Computed values

Mg2HfZrN4 in P2/m, No. 10 by DFT (LDA) => volume of the conventional unit cell 87.43 Å³, number of formula units Z 1
CdIn8 in I4/mmm, No. 139 by DFT-PBEsol => unit-cell volume 445.5 Å³, number of atoms in the cell 18, volume per atom 24.75 Å³
AgF in P63/mmc by DFT-PBEsol => unit cell volume 54.48 Å³, number of atoms in the cell 4, volume per atom 13.62 Å³
cubic diamond (C) by WC => cell volume V (8 atoms) 46.05 Å³
LiPaNi4 in F-43m, No. 216 by DFT (r2SCAN) => volume of the conventional unit cell 318.5 Å³, number of formula units Z 4
In2BNP2 in Cm, No. 8 by DFT (r2SCAN) => cell volume V 205.3 Å³, number of formula units Z 2
Zn2SO in P4/mmm, No. 123 by DFT-PBEsol => unit cell volume (Z = 1) 51.46 Å³
Y3Pt7Au2 in R-3m, No. 166 by DFT (r2SCAN) => volume of the conventional unit cell (hexagonal axes) 674.6 Å³, number of atoms in the cell 36
pyrophanite (MnTiO3) in R-3, No. 148 by DFT-PBE => cell volume (hexagonal axes) 327.3 Å³, number of formula units Z 6
KCu4AsS4 in P21, No. 4 by optB88-vdW => conventional cell volume (20 atoms) 394.6 Å³
BeZn3S3Se in R3m, No. 160 by PET-OMat-S+D3(BJ) (machine-learned potential) => volume of the conventional unit cell (hexagonal axes, Z = 3) 448.7 Å³, volume per atom 18.69 Å³
Ta2AlO6 in P42/mnm, No. 136 by MACE-MPA-0 (machine-learned potential) => cell volume (Z = 2) 197.1 Å³, volume per atom 10.95 Å³
Cu2GeS2Te in Cm by DFT (LDA) => cell volume 239.0 Å³, number of formula units Z 2
Bi2Co2O5 in I4/mmm, No. 139 by r2SCAN+U+rVV10 => unit-cell volume 254.9 Å³, number of formula units Z 2, volume per atom 14.16 Å³
L21 ScPt2In by MS2 => unit cell volume (16 atoms) 277.0 Å³
MnWO3F2 in Cmcm, No. 63 by r2SCAN+U => unit cell volume 372.1 Å³, number of atoms in the cell 28
ZnWS4 in I-4, No. 82 by r2SCAN+rVV10 => cell volume (12 atoms) 285.8 Å³
Al4C2TeSe in R3m, No. 160 by r2SCAN+D3(BJ) => unit cell volume (hexagonal axes) 851.1 Å³, number of atoms in the cell 48
ScIrNiIn in F-43m, No. 216 by TPSS => conventional cell volume (Z = 4) 256.7 Å³, volume per atom 16.04 Å³
SrHfO3 in R-3 by DFT-PBEsol => cell volume (hexagonal axes, 30 atoms) 436.9 Å³, volume per atom 14.56 Å³
Rb2WCl6 in Fm-3m, No. 225 by PW91 => cell volume V 1063 Å³, number of formula units Z 4
Na2Ca2Ta3O10 in I4/mmm, No. 139 by DFT (r2SCAN) => volume of the conventional unit cell 443.4 Å³, number of formula units Z 2
TiAu9 in C2/m, No. 12 by DFT (r2SCAN) => unit cell volume (20 atoms) 346.9 Å³
Ca2RhPt3 in R-3m, No. 166 by hybrid DFT (HSE06) => unit cell volume (hexagonal axes) 330.0 Å³, number of atoms in the cell 18